Simulation summary

tetragonal cesium superoxide in I4/mmm, tetragonal
functional: HSEsol
spin contribution to the O magnetic moment: 0.30 Bohr magnetons